Zr₃MoN₄ [Cmmm]
functional: MACE-MPA-0 (machine-learned potential)
unit cell volume: 188.2 Å³
number of atoms in the cell: 16

WRuIr₂O₈ [Cmmm]
functional: PBE
unit cell volume (Z = 2): 267.3 Å³
volume per atom: 11.14 Å³